[r²SCAN] rhombohedral Ag₂CsF₆ (R3̄): unit cell volume (hexagonal axes, Z = 6) = 970.4 Å³